Calculated properties

Within r²SCAN, Tb2SnS5 (#55) is found to have an average high-frequency dielectric constant ε∞ of 8.90, a mean static relative permittivity εs of 20.7, an average polar phonon energy of 33 meV and a mean phonon energy of 24 meV.
Within r²SCAN, PbSbO2I (Cmcm) is found to have an average high-frequency dielectric constant ε∞ of 6.20, a mean static relative permittivity εs of 27.7, an average polar phonon energy of 30 meV and a mean phonon energy of 25 meV.
Within r²SCAN, ZnHf(SO4)3 (#161) is found to have an average high-frequency dielectric constant ε∞ of 2.58.